Computed values

LDA run on KNaNb2O6 (space group Cm) (remark: doubtful) finished: hole conductivity effective mass (directional harmonic mean) = 1.452 m_0
r2SCAN+D3(BJ) run on LaHBrI (space group #186) finished: hole conductivity effective mass (directional harmonic mean) = 1.371 m_0
r2SCAN+D3(BJ)-ATM run on MgZn5S2Se4 (space group Cm) finished: hole conductivity effective mass (directional harmonic mean) = 0.407 m_0
PBEsol run on Cu₂Al₂Te₃Se (space group #5) finished: hole conductivity effective mass (directional harmonic mean) = 0.244 m_0, Hill shear modulus = 26.44 GPa, Young's modulus (Voigt–Reuss–Hill average) = 69.32 GPa, maximum zone-centre vibrational frequency of the computational cell = 334.0 cm⁻¹, ν (Hill average) = 0.311, longitudinal sound speed in the polycrystalline material = 4.278 km/s
PBEsol run on Mg₄HgPbSe₄Te₂ (space group #8), +3% (010) biaxial strain finished: hole conductivity effective mass (directional harmonic mean) = 0.768 m_0, E_strain = 6.589 meV atom⁻¹, direction-averaged in-plane stress σip (positive for tension) = 1.243 GPa
mBJ run on HgCN2 (space group R-3m) (remark: doubtful) finished: hole conductivity effective mass (directional harmonic mean) = 0.774 m_0
LDA run on CsRbAg6Te4 (space group C2/m), +1.6% uniaxial strain along [001] (remark: doubtful: the result may have an error that comes from the set-up or the analysis) finished: hole conductivity effective mass (directional harmonic mean) = 0.578 m_0
PBEsol run on CoSb2-type iridium dinitride, -2.25% (100) biaxial strain (remark: doubtful) finished: hole conductivity effective mass (directional harmonic mean) = 0.434 m_0